Q: What does HSE06+D3 give for C₃S₈ (P-1, no. 2)?
A: The volume of the unit cell is 490.8 Å³ and the number of formula units Z is 2.

Q: What does PBE give for NbNi₉Al₂ (P4/mmm, no. 123)?
A: The unit cell volume (12 atoms) is 139.4 Å³.

Task: estimate the r²SCAN result for antiperovskite Mg3NAs (Pm-3m).
Answer: unit cell volume 74.29 Å³, number of atoms in the cell 5 and volume per atom 14.86 Å³

Q: What does OFR2 give for Ag₃BiSe₄ (C2/m, no. 12)?
A: The volume of the unit cell (16 atoms) is 359.2 Å³.

Q: What does r²SCAN give for Ni2GaS3 (Cc)?
A: The unit cell volume (24 atoms) is 424.8 Å³.

Task: estimate the r²SCAN result for VNb₂CN₂ (Amm2, no. 38).
Answer: cell volume V 123.7 Å³ and number of formula units Z 2

Task: estimate the r²SCAN result for Ti₄Co₂AgIn₄ (P2/m, no. 10).
Answer: conventional cell volume (11 atoms) 193.6 Å³

Task: estimate the r2SCAN+D4 result for P₂BrCl₇ (P2₁, no. 4).
Answer: cell volume 577.2 Å³, number of formula units Z 2 and volume per atom 28.86 Å³

Q: What does r2SCAN+U give for BiWO₄ (P2/c, no. 13)?
A: The unit cell volume is 158.2 Å³ and the number of atoms in the cell is 12.

Task: estimate the PET-OMAD-S (machine-learned potential) result for Ba₂AgAu₄As₃ (P-4m2, no. 115).
Answer: conventional cell volume (Z = 1) 226.6 Å³

Task: estimate the HSE06 result for ordered Al₀.₅Ga₁.₅NAs (P3m1, no. 156).
Answer: unit-cell volume 133.4 Å³ and number of atoms in the cell 8

Q: What does BEEF-vdW give for Ag2CuAuGa8 (I4/mmm)?
A: The volume of the conventional unit cell is 484.0 Å³ and the number of atoms in the cell is 24.

Task: estimate the PET-OMat-S (machine-learned potential) result for TiCoNiAl (P4mm, no. 99).
Answer: cell volume 50.98 Å³ and number of atoms in the cell 4

Q: What does r²SCAN give for CaPb₃Ga₄O₁₀ (P1, no. 1)?
A: The unit cell volume (Z = 1) is 239.2 Å³.

Q: What does r2SCAN+D3(BJ)-ATM give for ScPd₄InGa₂ (P4/mmm, no. 123)?
A: The cell volume (Z = 1) is 126.7 Å³.

Q: What does PBEsol give for Ba₂AgAs (R-3m, no. 166)?
A: The unit cell volume (hexagonal axes, Z = 3) is 457.2 Å³.

Task: estimate the r2SCAN+rVV10 result for Hg2ZnO3 (Pc).
Answer: unit cell volume 697.0 Å³, number of formula units Z 8 and volume per atom 14.52 Å³

Q: What does r²SCAN give for ZnSi₂CN₂ (I-4m2, no. 119)?
A: The unit-cell volume is 123.0 Å³ and the number of atoms in the cell is 12.

Q: What does PBEsol give for Cu₈TeSe₃S₄ (P1, no. 1)?
A: The unit-cell volume is 287.5 Å³, the number of formula units Z is 1 and the volume per atom is 17.97 Å³.

Q: What does r²SCAN give for Ti₃SiC (Cmcm, no. 63)?
A: The unit-cell volume (20 atoms) is 270.2 Å³ and the volume per atom is 13.51 Å³.

Task: estimate the PBE result for L12 NiPt₃ (Pm-3m, no. 221).
Answer: cell volume 58.15 Å³, number of formula units Z 1 and volume per atom 14.54 Å³

Task: estimate the PBEsol result for Ti₈Co₇Ir (I4/mmm, no. 139).
Answer: unit cell volume 416.0 Å³, number of formula units Z 2 and volume per atom 13.00 Å³

Task: estimate the LDA result for SrWNiAs2 (I-4m2).
Answer: cell volume V 189.7 Å³ and number of formula units Z 2

Q: What does r2SCAN+rVV10 give for Sc₂Se₃ (Fddd, no. 70)?
A: The cell volume V is 1908 Å³, the number of atoms in the cell is 80 and the volume per atom is 23.85 Å³.